Simulation summary

When Fe on Mg's site in Mg2Cd3TeS4 [I-4m2] (in the growth that favours it most) is calculated with r²SCAN+rVV10 with HSE06 band edges, the ΔHf (EF = E_VBM + Eg/2) is 0.26 eV.

We ran r²SCAN on the (001) surface of Be2Sn2As3P [C2] (ending in As over Sn, from the bulk band edges) and found that its surface IP is 4.8 eV.